Calculated properties

* Si3GeC4 (space group P-43m, cubic): r²SCAN direction-averaged CLTE at 300 K 2.575 ×10⁻⁶ K⁻¹, average Grüneisen parameter at 300 K 0.772, constant-pressure heat capacity (Cp) at 300 K 112.72 J/(mol K), S_298.15 76.000 J/(mol K)
* Ta4As5P3 (space group P1): r²SCAN direction-averaged CLTE at 300 K 6.156 ×10⁻⁶ K⁻¹, average Grüneisen parameter at 300 K 1.297, constant-pressure heat capacity (Cp) at 300 K 274.2 J/(mol K), S_298.15 329.4 J/(mol K)
* wurtzite GaP (space group P63mc): r²SCAN direction-averaged CLTE at 300 K 4.960 ×10⁻⁶ K⁻¹, linear thermal expansion coefficient perpendicular to the c axis at 300 K 4.881 ×10⁻⁶ K⁻¹, linear expansion coefficient α∥c at 300 K 5.116 ×10⁻⁶ K⁻¹, average Grüneisen parameter at 300 K 0.731, constant-pressure heat capacity (Cp) at 300 K 43.54 J/(mol K), S_298.15 51.12 J/(mol K); vs experiment: GaP (F-43m): linear thermal expansion coefficient = 4.7 10⁻⁶/K (298 K), Grüneisen parameter = 0.76 (high-temperature value, thermal expansion); GaP (cubic, F-43m): linear thermal expansion coefficient = 5.3 10⁻⁶/K, heat capacity = 43.8 J/(mol K), standard entropy = 52.3 J/(mol K) (298 K); GaP (sphalerite, F-43m): linear thermal expansion coefficient = 4.7 10⁻⁶/K
* NiRhSi4 (space group P4/mmm, tetragonal): PET-OMAD-S (machine-learned potential) direction-averaged CLTE at 300 K 9.343 ×10⁻⁶ K⁻¹, average Grüneisen parameter at 300 K 1.751, constant-pressure heat capacity (Cp) at 300 K 130.86 J/(mol K), S_298.15 132.72 J/(mol K)
* BaSrMg4As4 (space group C2/m, monoclinic): PBEsol direction-averaged CLTE at 300 K 13.19 ×10⁻⁶ K⁻¹, average Grüneisen parameter at 300 K 1.296, constant-pressure heat capacity (Cp) at 300 K 238.0 J/(mol K), S_298.15 336.3 J/(mol K)
* B2 LaIn: r²SCAN direction-averaged CLTE at 300 K 12.86 ×10⁻⁶ K⁻¹, average Grüneisen parameter at 300 K 1.481, constant-pressure heat capacity (Cp) at 300 K 50.68 J/(mol K), S_298.15 100.56 J/(mol K)
* B2 ScPt (space group Pm-3m): PBEsol direction-averaged CLTE at 300 K 14.20 ×10⁻⁶ K⁻¹, average Grüneisen parameter at 300 K 2.796, constant-pressure heat capacity (Cp) at 300 K 50.26 J/(mol K), S_298.15 86.72 J/(mol K)
* γ-MoC (space group P-6m2): r²SCAN direction-averaged CLTE at 300 K 3.932 ×10⁻⁶ K⁻¹, average Grüneisen parameter at 300 K 1.518, constant-pressure heat capacity (Cp) at 300 K 35.20 J/(mol K), S_298.15 26.88 J/(mol K); vs experiment: MoC (hexagonal): linear thermal expansion coefficient = 5.76 10⁻⁶/K; MoC (phase not stated): heat capacity = 30.88 J/(mol K) (298.15 K), standard entropy = 34.309 J/(mol K) (298 K)
* wurtzite BAs (space group P63mc): PET-OMAD-S (machine-learned potential) direction-averaged CLTE at 300 K 1.106 ×10⁻⁶ K⁻¹, average Grüneisen parameter at 300 K 0.216, constant-pressure heat capacity (Cp) at 300 K 34.78 J/(mol K), S_298.15 33.66 J/(mol K); vs experiment: BAs (F-43m): standard entropy = 31.5 J/(mol K) (298 K); BAs (cubic, F-43m): linear thermal expansion coefficient = 4.2 10⁻⁶/K, Grüneisen parameter = 0.82; BAs (zincblende, F-43m): heat capacity = 34 J/(mol K) (300 K)
* Nb6RuIr (space group Pm-3, cubic): r²SCAN direction-averaged CLTE at 300 K 5.365 ×10⁻⁶ K⁻¹, average Grüneisen parameter at 300 K 1.580, constant-pressure heat capacity (Cp) at 300 K 192.80 J/(mol K), S_298.15 256.80 J/(mol K)
* CaMgTi2O6 (space group R3, rhombohedral): PET-OMAD-S (machine-learned potential) direction-averaged CLTE at 300 K 8.322 ×10⁻⁶ K⁻¹, average Grüneisen parameter at 300 K 1.321, constant-pressure heat capacity (Cp) at 300 K 190.9 J/(mol K), S_298.15 165.9 J/(mol K)
* In4BiN3 (space group P-43m, cubic): r²SCAN direction-averaged CLTE at 300 K 5.873 ×10⁻⁶ K⁻¹, average Grüneisen parameter at 300 K 0.870, constant-pressure heat capacity (Cp) at 300 K 179.52 J/(mol K), S_298.15 261.12 J/(mol K)